Computed values

At the r2SCAN+rVV10 level, the gadolinium sulfide GdS$_{2}$ in P2$_{1}$/c, No. 14 shows a magnetic moment per formula unit of 0.00 μB.
At the GGA-PBEsol level, the iron oxide FeO in Fm$\bar{3}$m, No. 225 (remark: other calculations of this phase find no net moment) shows a magnetic moment per formula unit of 3.99 μB.
At the HSE level, Fe5Co3PdNi in P4mm (remark: another spin order may be lower) shows a magnetic moment per formula unit of 22.37 μB.
At the GGA-PBEsol level, MnFePdNi2Pt3 in Amm2 (remark: another spin order may be lower) shows a magnetic moment per formula unit of 9.59 μB.
According to r²SCAN, the gallium ruthenium niobium oxide GaRuNbO$_{6}$ in P$\bar{1}$, No. 2 has a magnetic moment per formula unit of 0.11 μB.
According to r2SCAN+rVV10, the barium bismuth phosphide Ba$_{5}$BiP$_{2}$ in I4/mcm, No. 140 has a magnetic moment per formula unit of 0.99 μB.
At the GGA-PBE level, the gallium vanadium germanide GaVGe$_{2}$ in P3m1, No. 156 (remark: doubtful) shows a magnetic moment per formula unit of 0.09 μB.
At the HSE level, Mg2ZnTe3O12 in P2/c shows a magnetic moment per formula unit of 0.00 μB.
According to r2SCAN+rVV10, ErTmN2 in R-3m (remark: 4f moments left out) has a magnetic moment per formula unit of 0.00 μB.
According to GGA-PBEsol, Fe$_{6}$NO in R$\bar{3}$, No. 148 (remark: another spin order may be lower) has a magnetic moment per formula unit of 11.63 μB.
At the r²SCAN level, La$_{2}$O$_{2}$S in Amm2, No. 38 shows a magnetic moment per formula unit of 0.00 μB.
At the HSE06+D3 level, K$_{2}$(NO$_{2}$)Cl in Pmc2$_{1}$, No. 26 shows a magnetic moment per formula unit of 0.00 μB.
According to rVV10, spinel ZnMn$_{2}$O$_{4}$ (remark: in its own antiferromagnetic order) has a magnetic moment per formula unit of 0.00 μB.
At the r2SCAN+rVV10 level, InGeS3 in R-3 shows a magnetic moment per formula unit of 0.00 μB.
At the HSE level, Ce$_{2}$Li$_{2}$O$_{2}$TeS in Imma, No. 74 (remark: another spin order may be lower) shows a magnetic moment per formula unit of 2.0 μB.
According to HSE, PbPt$_{7}$(SO$_{4}$)$_{8}$ in P$\bar{1}$, No. 2 has a magnetic moment per formula unit of 0.00 μB.